Computed values

Cs4NaNp3O12 (#71) by HSE06 hybrid DFT => computed least direct gap 2.85 eV
Mg2ZnSe2S (#36) by r2SCAN meta-GGA => mean phonon frequency (Mg) 250 cm-1, mean phonon frequency (Zn) 143 cm-1, mean phonon frequency (Se) 141 cm-1, mean phonon frequency (S) 251 cm-1
Y2H2ClI3 (#156) by HSE06+BSE => binding energy of the lowest direct exciton 0.455 eV, energy of the lowest bright exciton 3.705 eV, refractive index at 589 nm with excitons 2.501
C16H12CdN6O4 (#15) by r2SCAN+rVV10 => elastic constant (C44) 6.4 GPa, elastic constant (C55) 23.1 GPa, elastic constant (C66) 4.8 GPa, elastic constant (C15) 11.9 GPa, elastic constant (C25) -3.6 GPa, elastic constant (C35) 22.9 GPa
A15 Cr3Ge, at 600 kelvin by r2SCAN meta-GGA (remark: metallic, and in good metals electrons carry most of the heat; the lattice part leaves out scattering by electrons, so may be too high) => lattice thermal conductivity 8.8 W/(m K), isotopically pure lattice thermal conductivity 9.2 W/(m K), lattice thermal conductivity in 100 nm grains 7.5 W/(m K), lattice thermal diffusivity 2.8 mm²/s, isochoric heat capacity 3.17 MJ/(m³ K), heat capacity weighted anharmonic linewidth percent of frequency 0.79
Hf2TiN2 (C2/m) by r2SCAN meta-GGA => density of states within about 0.4 eV of the Fermi level 0.453 states/eV per atom, highest zone-centre vibration of the computed cell 541.5 cm⁻¹
NaLi3GeO4 (#88) by r2SCAN meta-GGA => electrons per atom (filled shells, Ge 4s) 0.5, band centre from the valence band top (filled shells, Ge 4s) -5.90 eV, electrons per atom (filled shells, Ge 4p) 1.0, band centre from the valence band top (filled shells, Ge 4p) -3.16 eV, electrons per atom (filled shells, O 2p) 5.2, band centre from the valence band top (filled shells, O 2p) -1.45 eV
La2Ni12Si7 (#174) by r2SCAN meta-GGA => colour CIELAB (L*) 77, colour CIELAB (a*) -4, colour CIELAB (b*) 6, colour CIELAB (C*) 7
1L-PbI2/1L-ZrNBr by r2SCAN+rVV10 => binding energy 10.14 meV/Å², spacing 3.623 Å
potassium metal (#229) by r2SCAN meta-GGA => electrons per atom (filled shells, K 3p) 6.0, band centre from the Fermi level (filled shells, K 3p) -16.32 eV
Ag2CdGeTe2Se2 (#42) by r2SCAN+rVV10 => interband ε2 (3 eV) 5.5, interband ε2 (5 eV) 7.5
1L-Mo0.25W0.75S2/1L-PtTeS by r2SCAN+rVV10 with HSE06 band edges (remark: this method failed a lab check: barrier for holes) => hole barrier from the lower sheet into the upper -0.466 eV
Pu2Rh3As (#166) by r2SCAN meta-GGA => plasma frequency 2.83 eV, rms Fermi velocity 2.53 ×10⁵ m/s, resistivity times mean free path 17.9 ×10⁻¹⁶ Ω m², lowest plasma frequency 2.65 eV, highest plasma frequency 3.18 eV, resistivity times mean free path along best axis 13.9 ×10⁻¹⁶ Ω m²
Sc3Si (#221) by HSE12 => computed band gap 0.00 eV
Cd7S4Se3 (R3m) by Stillinger-Weber (force field) => lowest optical phonon at the zone centre (negative if imaginary) 34.14 cm⁻¹
Fe2Pt3Al (#65) by r2SCAN meta-GGA => mean energy of a set of vacancies 0.50 eV